First-principles data

formula & space group & case & lab value & functional & remark & result \\
\hline
VInKCl6 & P-31c, trigonal & - & - & r2SCAN+U+rVV10 & - & energy above the hull (EAH) 0.0 meV per atom; ρ 2.81 g/cm3 \\
V4SiSe4 & Pbam, orthorhombic & - & - & r2SCAN+rVV10 & - & E_form -0.82 eV per atom \\
CaSr2AsN & P4/mmm, tetragonal & - & - & r2SCAN and r2SCAN+rVV10 & - & optical dielectric constant 8.04; phonon contribution to the static permittivity 48.1; RI 2.83; birefringence Δn 0.191; sub-bandgap reflectance 0.229; electronic contribution to the polarizability 20.4 Å³ per formula unit \\
pyrochlore Ta2Ca2O7 & - & Va_Ca migration, ion charge: 2, path: the easiest & - & HSE06 on a learned potential's paths & - & migration energy barrier 2.05 eV \\
Al0.5625In0.4375P/GaP0.0625As0.9375 heterojunction, strained to GaAs (001) & - & - & - & HSE06+SOC & - & VBO (Al0.5625In0.4375P − GaP0.0625As0.9375) -0.786 eV; computed E_g(Al0.5625In0.4375P) 2.177 eV; computed E_g(GaP0.0625As0.9375) 1.354 eV \\
2H-WSe2 & P63/mmc & +0.75% biaxial strain in the (0001) plane & unstrained WSe2 (2H, P63/mmc): smallest direct gap = 1.78 eV (single crystal, 117 K, A exciton series limit, n = 2 to 5, thickness above 200 nm, exciton absorption series) & vdW-DF-cx & - & computed smallest direct gap 1.430 eV \\
Ga6Ni4Ba & P-6m2, hexagonal & - & - & r2SCAN meta-GGA & - & DOS at E_F 0.35 per eV per atom \\
Pm-3m FeCo(110) on R-3m CuAlO2(01-12) & - & - & - & r2SCAN+rVV10 & this method failed a lab check: work of separation & W_sep 1.52 J/m2 \\
Al2Fe2YC & P4/mmm, tetragonal & - & - & r2SCAN+SOC & - & Fe orbital magnetic moment (spin quantization axis along [1 −1 0]) 0.048 μB \\
Fe4ZrSc2Ge4 & Immm, orthorhombic & - & - & r2SCAN meta-GGA & - & modulus of the zirconium nuclear quadrupole coupling e²Qq/h 8.90 MHz; highest nuclear quadrupole resonance frequency of zirconium 2.39 MHz; V_zz at the Fe nucleus -4.89 ×10²¹ V/m²; electric field gradient asymmetry η at the iron nucleus 0.48 \\
BiCa2SrN & P4/mmm, tetragonal & oxygen-for-nitrogen substitution (O_N) & - & r2SCAN+rVV10 with HSE06 band edges & - & (+/0) thermodynamic transition level above the valence band edge 0.82 eV; (+/0) thermodynamic transition level below the conduction band edge 0.01 eV \\
Fe4Sb12Te & Im-3 & - & - & r2SCAN meta-GGA & - & computed band gap with SOC 0.00 eV \\
HfV2S4 & Imma & - & - & DFT (PBEsol) & - & lowest optical phonon frequency at Γ (imaginary shown as negative) -77.07 cm⁻¹ \\
Pt3PdLa4 & Pmm2, orthorhombic & - & - & r2SCAN meta-GGA & - & reflection dip wavelength λ_dip 510 nm; reflectivity at the dip 41 % \\
a-Nb20.6Si6.5Ta2.4O70.5 & - & - & - & r2SCAN+rVV10 & a learned potential made the glass & mass density 4.126 g/cm3; elastic modulus 73.955 GPa; cation coordination number (mean) 5.164; mean bond length ⟨d⟩ 1.893 Å; formation energy E_f -2.878 eV per atom \\
SrScIn & P4/nmm & (100) surface, 9.8 Å film & - & HSE06 hybrid DFT & - & computed VBM–CBM gap 0.26 eV \\
GaIrRhHf & I-4m2, tetragonal & - & - & r2SCAN meta-GGA & - & imaginary part of the interband dielectric function at 0.5 eV 9.8; imaginary part of the interband dielectric function at 0.75 eV 10; imaginary part of the interband dielectric function at 1 eV 11; imaginary part of the interband dielectric function at 1.25 eV 12; imaginary part of the interband dielectric function at 1.5 eV 12; imaginary part of the interband dielectric function at 2 eV 16 \\
ZrRu2Ge & Fm-3m, cubic & - & - & r2SCAN meta-GGA & - & Bader volume averaged over Ru sites 17.3 Å³; Bader volume averaged over Zr sites 11.8 Å³; Bader volume averaged over Ge sites 14.4 Å³ \\
Ti3CuC2 & P63/mmc & - & - & r2SCAN meta-GGA & - & bulk modulus B_0 163 GPa \\
PdLiPSe4 & I4/mcm, tetragonal & - & - & r2SCAN meta-GGA & - & per-atom electron population of the occupied Pd(4d) states 9.0; barycentre of the filled part of the Pd 4d band referenced to the valence band edge E_v -2.42 eV; per-atom electron population of the occupied P(3p) states 2.9; per-atom electron population of the occupied Se(4p) states 4.4; barycentre of the filled part of the Se 4p band referenced to the valence band edge E_v -3.00 eV \\
CaSr2BaSe4 & Cmmm, orthorhombic & -0.75% biaxial strain in the (010) plane & - & DFT-LDA & - & V/N 28.6 Å3/atom \\
NaPbB5O9 & P21/c & Pb vacancy & - & HSE06 hybrid DFT & - & (-/2-) thermodynamic transition level below the conduction band edge 4.31 eV \\
Ir3Co3Ti2 & Pmmm, orthorhombic & - & - & r2SCAN meta-GGA & - & ρλ product along the least favorable axis 15.4 ×10⁻¹⁶ Ω m² \\
Mg2Sr2GeSi & P-6m2, hexagonal & - & - & r2SCAN meta-GGA & - & minimum magnesium–germanium bond distance d_min 2.67 Å; minimum magnesium–silicon bond distance d_min 2.67 Å; minimum strontium–magnesium bond distance d_min 3.45 Å \\
NiScRhO5 & Cc & - & - & r2SCAN+U & - & ρ 5.73 g/cm3; energy relative to competing phases 110 meV per atom; DOS(E_F) 0.25 per eV per atom \\
(100)-oriented Ti4Sr4O11 surface & Amm2, orthorhombic & - & - & r2SCAN meta-GGA & - & work function 1.96 eV \\
NaI·2H2O & P-1 & - & - & r2SCAN and r2SCAN+rVV10 & - & ε(0) 4.7 \\
Pt9Pd2V & P4/mmm, tetragonal & - & - & r2SCAN meta-GGA & - & total magnetic moment per atom 0.05 Bohr magnetons per atom \\
SrZn2GeSi & I4mm & - & - & r2SCAN meta-GGA & - & shear elastic modulus 40.3 GPa; Young's modulus E 101 GPa; ν 0.25; ρ 5.40 g/cm3; bulk modulus (K) 67.1 GPa; Ranganathan–Ostoja-Starzewski anisotropy index 0.03 \\
MgCoMn3O8 & C2/m & - & - & r2SCAN+U & - & energy above the hull (EAH) 126 meV per atom; ρ 4.45 g/cm3 \\
Gd2Cs2Se3S & P3m1, trigonal & - & - & r2SCAN+rVV10 & - & energy above the hull (EAH) 3 meV per atom; cohesive energy 4.71 eV per atom; ρ 5.57 g/cm3 \\
TaTi3C4 & Pm-3m, cubic & - & - & r2SCAN meta-GGA & - & ⟨q_Bader⟩(Ti) 1.79 e; ⟨q_Bader⟩(Ta) 2.10 e; ⟨q_Bader⟩(C) -1.86 e \\